Computed values

According to MACE-MPA-0 (machine-learned potential), monoclinic BaSr₂Au₃O₆ [C2/m] has a unit cell volume of 515.2 Å³ and a number of formula units Z of 2. According to HSEsol, monoclinic Si₁₆C₁₅N [Cm] has a cell volume (128 atoms) of 1304 Å³. At the MACE-MPA-0 (machine-learned potential) level, tetragonal KScHf₂O₆ [I4̄2m] shows a unit cell volume (Z = 2) of 258.0 Å³ and a volume per atom of 12.90 Å³. According to r2SCAN, LuWO4 [C2/c] has a volume of the conventional unit cell of 282.4 Å³ and a number of atoms in the cell of 24.